Computed values

CuZn2IrO6 (copper zinc iridium oxide) (space group P2_1/c) by r2SCAN -> energy of formation -1.05 eV/atom
TiMoC (space group Pmn21) by BEEF-vdW -> energy of formation -0.50 eV/atom
CaBiO(PO4) (space group P-1), temp. 300 K by r2SCAN -> frequency below which heat is carried in 100 nm grains (50%) 50 cm-1, frequency below which heat is carried in 100 nm grains (90%) 238 cm-1
TlIrCl6 (thallium iridium chloride) (space group R-3m) by r²SCAN+rVV10 -> electron mass (in the ab plane) 13 m_e, electron mass (along c) 0.91 m_e
PtRhTe6 (platinum rhodium telluride) (space group R-3) by r²SCAN+rVV10 -> permittivity at 633 nm (ε1) 0.00, permittivity at 633 nm (ε2) 30
lithium niobate-type zinc metagermanate, substitutional Al impurity at the Ge site (AlGe), growth conditions giving the lowest defect formation energy by r²SCAN with HSE06 band edges -> formation energy with Fermi level at valence band top (charge +1) 1.75 eV, formation energy with Fermi level at valence band top (charge 0) 1.68 eV, formation energy with Fermi level at valence band top (charge -1) 2.42 eV
RaEuZr2O6 (radium europium zirconium oxide) (space group P4/mmm) by r2SCAN -> energy above hull 40 meV/atom, cohesive energy 6.71 eV/atom, density 7.39 g/cm³, formation energy with spin-orbit coupling -3.501 eV/atom
intermetallic Ca3ZnAl3 (space group C2/m) by r2SCAN -> volume 25.4 Å³/atom
Hf4CTe5 (space group C2/m) by r2SCAN -> mean Bader basin volume (Hf) 14.4 Å³, mean Bader basin volume (C) 16.8 Å³, mean Bader basin volume (Te) 35.0 Å³
intermetallic Pt3Zn8 (space group C2/m) by r2SCAN -> mean Bader charge (Pt) -1.06 e, mean Bader charge (Zn) 0.40 e
L12 CrPt3 by WC -> density of states within about 0.2 eV of the Fermi level 1.235 states/eV per atom, spin polarisation near the Fermi level 57.65 %, largest spin moment on one atom 2.686 μB; vs observed: ordered moment = 2.22 μB (for Cr, 300 K, ordered alloy)
Cu2VS4, sheet by vdW-DF-cx (remark: doubtful: the smearing may have much effect on the result) -> largest spin moment on one atom 0.000 μB
La2AgSn2 (space group P4/mbm) by r2SCAN -> mean Bader charge (La) 1.34 e, mean Bader charge (Ag) -0.63 e, mean Bader charge (Sn) -1.03 e
PdAs2O6 (palladium metaarsenate) (space group P-31m), temp. 300 K by r2SCAN -> lattice thermal conductivity (a) 25 W/(m K), lattice thermal conductivity (b) 25 W/(m K), lattice thermal conductivity (c) 14 W/(m K)
Ti5TaO12 (space group C2/m), (010) surface, ending in 3 O over Ti5TaO6 by r2SCAN -> work function 4.89 eV
intermetallic La12RhIr6 (space group R-3) by r2SCAN -> nearest neighbours (La–Ir) 2.80 Å, nearest neighbours (La–Rh) 2.84 Å
NaSc3Cl8 (sodium scandium chloride) (space group R-3m) by r²SCAN+rVV10 -> net moment 0.00 μB/atom
C10H8Cl2CoN2 (space group P-1) by r²SCAN+rVV10 -> electrons per atom (filled shells, C 2p) 2.6, band centre from the valence band top (filled shells, C 2p) -5.61 eV, electrons per atom (filled shells, Cl 3p) 5.6, band centre from the valence band top (filled shells, Cl 3p) -2.65 eV
BaIn2As2 (barium indium arsenide) (space group R-3m) by r²SCAN+rVV10 -> states at the Fermi level per eV per atom of its element (Ba 5d) 0.00, states at the Fermi level per eV per atom of its element (In 5s) 0.001, states at the Fermi level per eV per atom of its element (In 5p) 0.001, states at the Fermi level per eV per atom of its element (As 4s) 0.00, states at the Fermi level per eV per atom of its element (As 4p) 0.003
intermetallic Sr2ZnSn3 (space group Cm) by r2SCAN -> interband ε2 (3 eV) 15, interband ε2 (5 eV) 5.9
ZnTiAs2O6 (space group Pm) by r2SCAN -> mean Bader charge (Zn) 1.39 e, mean Bader charge (Ti) 2.33 e, mean Bader charge (As) 1.81 e, mean Bader charge (O) -1.22 e
Ru2B3(10-12) [P6_3/mmc]/Rb2HgO2(110) [I4/mmm] by r²SCAN+rVV10 (remark: this method failed a lab check: work of separation) -> work of separation 1.59 J/m²
intermetallic MoPt4Ni3 (space group I4/mmm), at 1.5 gigapascals by PBEsol -> volume 13.3 Å³/atom
Sc3Hf3FeAs2 (scandium hafnium iron arsenide) (space group P-62m) by r2SCAN -> resistivity times mean free path along worst axis 43.3 ×10⁻¹⁶ Ω m², spin polarisation of current 44 %
SrRuPdAs2 (strontium ruthenium palladium arsenide) (space group I-4m2) by r2SCAN -> nearest neighbours (Pd–As) 2.47 Å, nearest neighbours (Ru–As) 2.47 Å, nearest neighbours (Sr–As) 3.33 Å
Sc4Ir2Si (scandium iridium silicide) (space group R-3m) by r2SCAN -> field gradient Vzz (Si) -0.51 ×10²¹ V/m², field gradient's asymmetry (Si) 0.00
Cu2CrSe4 (copper chromium selenide) (space group P-42m) by r²SCAN+rVV10 -> gap slope with pressure 12.0 meV/GPa, calculated gap slope with log volume -0.31 eV, calculated least direct gap slope with log volume 0.22 eV, hydrostatic bulk modulus 26.1 GPa
ZnInGeAs3 (space group Cm), p-type carriers by HSE06+SOC -> Seebeck coefficient at 600 K (doping 1e+18 per cm³) 194 μV/K, Seebeck coefficient at 600 K (doping 1e+19 per cm³) 290 μV/K, Seebeck coefficient at 600 K (doping 1e+20 per cm³) 145 μV/K, Seebeck coefficient at 600 K (doping 1e+21 per cm³) 62 μV/K
SnGe3 (tin germanide) (space group R3m), +1.5% (0001) biaxial strain by revTPSS -> density of states within about 0.2 eV of the Fermi level 0.060 states/eV per atom, energy relative to the unstrained cell -7.622 meV/atom, mean in-plane stress, positive in tension 2.104 GPa
Ag2MgGeTe4 (space group I-42m) by HSE06+SOC -> undoped conductivity over relaxation time (a, 300 K) 5.9e-06 ×10¹⁸ per Ω m s, undoped conductivity over relaxation time (a, 600 K) 0.0069 ×10¹⁸ per Ω m s, undoped conductivity over relaxation time (a, 900 K) 0.11 ×10¹⁸ per Ω m s, undoped conductivity over relaxation time (c, 300 K) 5.1e-06 ×10¹⁸ per Ω m s, undoped conductivity over relaxation time (c, 600 K) 0.0057 ×10¹⁸ per Ω m s, undoped conductivity over relaxation time (c, 900 K) 0.080 ×10¹⁸ per Ω m s
GaAlS2 (gallium aluminum sulfide) (space group P-6m2) by r²SCAN+D3(BJ) -> volume 21.5 Å³/atom
RhSbS3 (space group Pnma), native S interstitial (S_i) by r²SCAN with HSE06 band edges (remark: further charges may be stable) -> transition level above valence band (0/-2) 1.23 eV, transition level below conduction band (0/-2) 0.02 eV